Calculated properties

| Crystal | Space group | Functional | Remark | Result |
|---|---|---|---|---|
| Zr4Ni2N | Fd-3m | r²SCAN | - | net moment 0.00 μB/formula unit |
| Y<sub>5</sub>BS<sub>4</sub> | C2/m, no. 12 | r²SCAN | - | net moment per formula unit 0.00 μB |
| Ni<sub>5</sub>Pt<sub>3</sub> | I-4m2, no. 119 | r²SCAN | another spin order may be lower | magnetic moment 5.30 μB/formula unit |
| La2NiO4 | I4/mmm | GGA-PBEsol | other calculations of this phase find no net moment | magnetic moment 1.02 μB per formula unit |